Simulation summary

compound & symmetry & case & theory & result \\
\hline
MoWFe2Sr4O12 & P-1 & - & r2SCAN+U & energy above hull 1 meV/atom; density 6.23 g/cm³ \\
ZnLiKO2 & C2/m & (001) surface & r2SCAN+rVV10 & surface energy 0.55 J/m² \\